First-principles data

According to r²SCAN+U, Cu6Ge5O14(CO4) [P1] has a magnetic moment of 0.00 μB per formula unit.